Computed values

According to r2SCAN meta-GGA, the (v_{S}–Mo_{W}) defect complex in 2H-WS2 (P63/mmc) has a binding energy of the complex (Mo_{W}^× + v_{S}^× -> (Mo_{W}-v_{S})^×, energy cost of separating the pair) of 0.01 eV and a binding energy of the complex (Mo_{W}^× + v_{S}′ -> (Mo_{W}-v_{S})′, energy cost of separating the pair) of 0.18 eV.
At the PBE0 level, the (Hf_{Ga}–Hf_{Ga}) defect complex in beta-Ga2O3 (C2/m) shows a binding energy of the complex (Hf_{Ga}^• + Hf_{Ga}^• -> (Hf_{Ga}-Hf_{Ga})^••, energy cost of separating the pair) of -0.32 eV.
According to r2SCAN meta-GGA, the (v_{O}–Al_{Ti}) defect complex in anatase TiO2 has a binding energy of the complex (Al_{Ti}^× + v_{O}^•• -> (Al_{Ti}-v_{O})^••, energy cost of separating the pair) of 0.24 eV and a binding energy of the complex (Al_{Ti}′ + v_{O}^•• -> (Al_{Ti}-v_{O})^•, energy cost of separating the pair) of 0.41 eV.
At the HSE06 hybrid DFT level, the (Si_{Hf}–Si_{Hf}) defect complex in baddeleyite-type HfO2 (remark: some electrons of Si_Hf–Si_Hf(-4) may be the host's own; Si_Hf–Si_Hf(-4) may not be converged; some electrons of Si_Hf(-2) may be the host's own) shows a binding energy of the complex (Fermi energy at the conduction band edge, energy cost of separating the pair) of -0.37 eV.
According to HSE06 hybrid DFT, the (v_{Si}–Se_{Si}) defect complex in diamond cubic Si (Fd-3m) (remark: the host may rearrange around v_Si(-2)) has a binding energy of the complex (Fermi energy at the conduction band edge, energy cost of separating the pair) of 2.34 eV.
At the HSE06 hybrid DFT level, the (Sr_{Zr}–Ge_{Zr}) defect complex in monoclinic ZrO2 (P21/c) (remark: the host may rearrange around Ge_Zr–Sr_Zr(+1); a lower state of Ge_Zr–Sr_Zr(+1) may be missing; the host may rearrange around Sr_Zr(0)) shows a binding energy of the complex (Ge_{Zr}^• + Sr_{Zr}^× -> (Ge_{Zr}-Sr_{Zr})^•, energy cost of separating the pair) of 1.12 eV.
At the HSE06 hybrid DFT level, the (Zn_{In}–Se_{P}) defect complex in zinc-blende InP (F-43m) shows a binding energy of the complex (Se_{P}^• + Zn_{In}′ -> (Se_{P}-Zn_{In})^×, energy cost of separating the pair) of 0.47 eV.
According to r2SCAN meta-GGA, the (N_{i}–Ge_{Al}) defect complex in 2H-AlN has a binding energy of the complex (Ge_{Al}^• + N_{i}^• -> (Ge_{Al}-N_{i})^••, energy cost of separating the pair) of -0.82 eV, a binding energy of the complex (Ge_{Al}^• + N_{i}^× -> (Ge_{Al}-N_{i})^•, energy cost of separating the pair) of 0.04 eV, a binding energy of the complex (Ge_{Al}^• + N_{i}′ -> (Ge_{Al}-N_{i})^×, energy cost of separating the pair) of 0.82 eV and a binding energy of the complex (Ge_{Al}′ + N_{i}′ -> (Ge_{Al}-N_{i})′′, energy cost of separating the pair) of 1.34 eV.